First-principles data

HSE predicts that the O self-interstitial (O_i) in orthorhombic HfO3Sr (Pnma, No. 62) has a (2+/1+) charge transition level above the VBM of 0.57 eV, a (2+/1+) charge transition level below the CBM of 5.29 eV, a (1+/0) charge transition level above the VBM of 0.58 eV, a (1+/0) charge transition level below the CBM of 5.28 eV, a (0/2-) charge transition level above the VBM of 2.84 eV and a (0/2-) charge transition level below the CBM of 3.02 eV.
DD-RSH-CAM predicts that the O self-interstitial (O_i) in AgAsO6Te (P-31c, No. 163) (remark: further charges may be stable) has a (0/2-) charge transition level above the VBM of 3.78 eV and a (0/2-) charge transition level below the CBM of 0.03 eV.
r2SCAN with HSE06 band edges gives Y vacancy in Y3TaO7 (C2221) (site 4a at -0.03 0 0) a (2+/0) charge transition level above the VBM of 0.80 eV, a (2+/0) charge transition level below the CBM of 4.35 eV, a (2-/3-) charge transition level above the VBM of 1.38 eV and a (2-/3-) charge transition level below the CBM of 3.76 eV.
HSE gives a vacancy on the As sublattice neighboring a Te dopant on an As site (V_As–Te_As) in zinc-blende AsGa (F-43m, No. 216) (remark: the host may rearrange around Te_As–v_As(0); Te_As–v_As can rearrange into a lower defect) a (2+/0) charge transition level above the VBM of 0.51 eV and a (2+/0) charge transition level below the CBM of 0.84 eV.
HSE gives an As-on-In antisite defect (As_In) in CuAu-I In0.5Al0.5As (remark: further charges may be stable) a (2+/1+) charge transition level above the VBM of 0.44 eV, a (2+/1+) charge transition level below the CBM of 1.09 eV, a (1+/0) charge transition level above the VBM of 0.82 eV and a (1+/0) charge transition level below the CBM of 0.70 eV.
HSE predicts that a N dopant on an O site (N_O) in CaHNaO4Si (P21, No. 4) (on the 2a site, fractional coordinates 0.29, 0.69, 0.29) (remark: further charges may be stable) has a (2+/1+) charge transition level above the VBM of 0.94 eV, a (2+/1+) charge transition level below the CBM of 5.36 eV, a (1+/1-) charge transition level above the VBM of 2.30 eV and a (1+/1-) charge transition level below the CBM of 3.99 eV.
HSE gives an O dopant on an As site (O_As) in As3Ga5Se3 (Pmm2, No. 25) (1c site (0.5, 0, 0.25)) a (1+/1-) charge transition level above the VBM of 0.76 eV and a (1+/1-) charge transition level below the CBM of 0.71 eV.
HSE predicts that interstitial F neighboring a P dopant on a C site (F_i–P_C) in 4H-CSi (remark: P_C–F_i(+2) is lower with its parts further apart) has a (2+/0) charge transition level above the VBM of 0.29 eV and a (2+/0) charge transition level below the CBM of 2.85 eV.
r2SCAN+rVV10 with HSE06 band edges gives a vacancy on the La sublattice (V_La) in CuLa3Se7Si (P63, No. 173) (remark: further charges may be stable) a (1+/2-) charge transition level above the VBM of 0.44 eV, a (1+/2-) charge transition level below the CBM of 1.83 eV, a (2-/3-) charge transition level above the VBM of 1.19 eV and a (2-/3-) charge transition level below the CBM of 1.09 eV.
HSE gives a vacancy on the N sublattice neighboring a B-on-N antisite defect (V_N–B_N) in h-BN (P63/mmc, No. 194) (remark: B_N–v_N(-1) has rearranged away from the named sites) a (0/1-) charge transition level above the VBM of 3.57 eV and a (0/1-) charge transition level below the CBM of 1.98 eV.
HSE gives O vacancy in Ba3As2P4O16 (C2/c) (site 8f at 0.18 0.16 0.46) (remark: further charges may be stable) a (2+/1+) charge transition level above the VBM of 2.81 eV, a (2+/1+) charge transition level below the CBM of 3.36 eV, a (1+/0) charge transition level above the VBM of 2.89 eV and a (1+/0) charge transition level below the CBM of 3.28 eV.
r2SCAN with HSE06 band edges predicts that a vacancy on the S sublattice (V_S) in AgInS2 (Pna21, No. 33) (on the 4a site, fractional coordinates 0.09, 0.13, 0.38) has a (2+/0) charge transition level above the VBM of 0.54 eV and a (2+/0) charge transition level below the CBM of 1.07 eV.